DFT results

| Formula | Space group | Case | Theory | Remark | Result |
|---|---|---|---|---|---|
| Ca5Al2Bi6 | Pbam | - | r2SCAN+rVV10, at 300 K with vibrations | - | mean atomic volume at room temperature (r²SCAN, lattice vibrations included) 30.98 Å³/atom |
| VTiSe₃Te | Cm, no. 8 | - | r2SCAN+D3(BJ) | - | computed E_gap 0.00 eV |
| CuSbS₃ | R3̄, no. 148 | at 600 K | r2SCAN+rVV10 | - | median mean free path (MFP) of heat-conducting phonons 59 nm; median speed of heat-carrying phonons 3.1 km s⁻¹; median phonon lifetime (heat-carrying modes) 17 ps |
| amorphous Hf-Al-O (cation ratio Hf:Al = 60:40) | - | - | r2SCAN meta-GGA | a learned potential made the glass | static relative permittivity εr 17.357 |
| TaCuGe | P6₃/mmc, no. 194 | on the lattice of ZrCuGe | AM05 | - | average DOS within approximately ±0.2 eV of the Fermi level 0.429 states/eV per atom |
| AcTaO₄ | P2₁/c, no. 14 | - | r2SCAN meta-GGA | - | E_form -3.50 eV per atom |
| ScTi₂N₃ | Immm, no. 71 | neutral nitrogen-site vacancy (V_N) | r2SCAN meta-GGA | - | vacancy-induced change in total magnetic moment 0.00 Bohr magnetons |
| InAlSb₂ | I4̄2d, no. 122 | aluminum-site vacancy (V_Al) | r2SCAN+rVV10 with HSE06 band edges | further charges may be stable | ε(+1/-1) − Ev 0.34 eV; Ec − ε(+1/-1) 1.00 eV; ε(-1/-2) − Ev 0.42 eV; Ec − ε(-1/-2) 0.91 eV; ε(-2/-3) − Ev 0.73 eV; Ec − ε(-2/-3) 0.60 eV |
| ScRe₂Os₂B₃C₂ (101̄0) | P6₃/mmc, no. 194 | - | r2SCAN meta-GGA | - | surface energy per unit area 2.86 J m-2 |
| MgPd₁₂In₃ | P4/mmm, no. 123 | - | r2SCAN meta-GGA | - | Drude plasma frequency 4.47 eV; RMS Fermi velocity 3.98 ×10⁵ m/s; product of electrical resistivity ρ and carrier mean free path λ 11.8 ×10⁻¹⁶ Ω m²; lowest plasma frequency ωp 3.80 eV; ħω_p (max) 4.76 eV; ρλ along the most favorable axis 10.4 ×10⁻¹⁶ Ω m² |
| Sc₃NbPd₁₂ | P4/mmm, no. 123 | - | r2SCAN meta-GGA | - | ħω_p (intraband, unscreened) 3.35 eV; smallest principal value of unscreened ħω_p 2.95 eV; lowest plasmon excitation energy 9.07 eV; solar absorptance at zero transmittance 44 %; daylight transmission at 10 nm thickness 13 %; spectral width of the hyperbolic regime 0.00 eV |
| HfZrRh | P4/nmm, no. 129 | - | r2SCAN meta-GGA | - | density of states at the Fermi energy including spin-orbit interaction 0.69 per eV per atom; spin-orbit-corrected cohesive energy E_coh 6.24 eV per atom |
| Ta₅Cu | P1̄, no. 2 | - | HSE12s | - | average DOS within approximately ±0.4 eV of the Fermi level 0.718 states/eV per atom |
| ZrTaMn4 | R3m | - | r2SCAN meta-GGA | - | ρλ product along the least favorable axis 17.8 ×10⁻¹⁶ Ω m²; transport spin polarisation 15 % |
| V₇Se₁₂ | C2/m, no. 12 | - | r2SCAN+rVV10 | - | magnetic moment per atom 0.00 μB per atom |
| P42/mnm MoO2(101) on P-43m Cu3TaS4(110) | - | - | r2SCAN+rVV10 | this method failed a lab check: work of separation | work of separation 0.912 J m-2 |
| Ti₃BiN | Cmcm, no. 63 | - | r2SCAN meta-GGA | - | C11 198 GPa; C12 84.2 GPa; C13 89.2 GPa; C22 128 GPa; C23 99.5 GPa; C33 246 GPa |
| BaC₄O₄ | I4/mcm, no. 140 | - | r2SCAN meta-GGA | - | occupation n_5p per Ba atom 6.0; centroid of the occupied Ba 5p PDOS (E_VBM = 0) -11.87 eV; occupation n_2p per C atom 2.2; centroid of the occupied C 2p PDOS (E_VBM = 0) -6.29 eV; occupation n_2p per O atom 4.8; centroid of the occupied O 2p PDOS (E_VBM = 0) -4.42 eV |
| Ag₈Cr₃O₁₂I₂ | P6₃/m, no. 176 | - | r2SCAN meta-GGA | - | VB1–VB2 splitting 0.00 eV |
| BaSn₃I₈ | R3̄m, no. 166 | - | r2SCAN+rVV10 | - | E_form -0.88 eV per atom |
| InB₄N₅ | Imm2, no. 44 | - | GFN1-xTB (tight binding) | doubtful: it relaxed to a cell whose proportions differ from the given one's by over 8% | volume 7.8 Å³/atom |
| Pt₃Rh₃Al₂ | Pmmm, no. 47 | - | PET-OMat-S (machine-learned potential) | - | modulus of rigidity (Hill average) 78.96 GPa; Hill Young's modulus EH 211.1 GPa; ν_VRH 0.337; longitudinal sound speed in the polycrystalline material 4.860 km s⁻¹; transverse wave speed cT in a polycrystalline solid 2.412 km s⁻¹; Debye temperature (elastic) 330.5 K |
| Te₃SeO₈ | C2, no. 5 | at 4 GPa | DFT (PBEsol) | - | minimum optical phonon frequency ω_min at the Γ point (imaginary modes negative) 62.99 cm-1 |
| C₂₁H₁₀BrClMnNO₄ | P1̄, no. 2 | - | r2SCAN+rVV10 | - | occupation n_3p per Cl atom 5.1; centroid of the occupied Cl 3p PDOS (E_VBM = 0) -3.28 eV |